| Compound | Symmetry | System | Theory | Remark | Result |
|---|---|---|---|---|---|
| AgAsO2 | P21/m, monoclinic | - | GGA-PBEsol | - | mean atomic volume 13.7 Å3/atom |
| Na2CeNpBr8 | P-1 | - | r²SCAN+U | - | magnitude of the Ce spin magnetic moment with spin-orbit coupling 1.00 μ_B; magnitude of the Np spin magnetic moment with spin-orbit coupling 3.63 μ_B; spin contribution to the total magnetic moment with SOC 4.87 μB per formula unit |
| zirconium diarsenide | Pnma, orthorhombic | - | r²SCAN+rVV10 | - | magnetization M 0.00 μB/atom |
| (100) barium hexatitanate surface | P-1, triclinic | terminated by O over O and TiO, from the bulk band edges | HSE | - | conduction band minimum below the vacuum level 3.88 eV |
| I-42d CdGeAs2(100) on I-42d CdSnP2(100), fit 3 | - | - | r²SCAN+rVV10 with dielectric-dependent hybrid r²SCAN band edges | not checked against measurements | valence band discontinuity ΔE_v (positive if higher in the film) 0.41 eV; conduction band discontinuity ΔE_c (positive if higher in the film) -0.43 eV |
| La2IrAu3Ge4 | P4mm, tetragonal | - | PBEsol + SOC | - | ħω_p 4.1 eV; ⟨v_F²⟩^(1/2) 0.62 ×10⁶ m/s; N_↑(E_F) + N_↓(E_F) 0.34 per eV per atom; dimensionless electron–phonon coupling (EPC) strength λ 0.44; λ_tr 0.44; phonon energy ħω where cumulative λ_tr(ω) reaches λ_tr/2 8.7 meV |
| BaAg4In4 | P42/nmc, tetragonal | - | r²SCAN | - | ρλ product along the least favorable axis 23.5 ×10⁻¹⁶ Ω m² |
| K4P2O6·4H2O | P21/c | - | HSE | - | calculated minimum direct band gap 5.77 eV |
| Li2SnSTe2 | P3m1, trigonal | - | r²SCAN | - | mean atomic volume 24.1 Å3/atom |
| La2O2S(0001) on CuNbO3(110) | - | - | r²SCAN+rVV10 | - | work of separation 1.33 J/m2; minimum atom–atom distance between film and substrate 1.94 Å; interfacial dipole shift -1.73 eV |
| Pd8Ga2Sb | C2/m, monoclinic | - | r²SCAN | - | ⟨V_Bader⟩(Pd) 16.3 Å3; ⟨V_Bader⟩(Ga) 11.3 Å3; ⟨V_Bader⟩(Sb) 17.4 Å3 |
| alpha-strontium metasilicate | C2/c, monoclinic | - | r²SCAN | no self-trapped carrier was found | electron self-trapping energy 0.00 eV |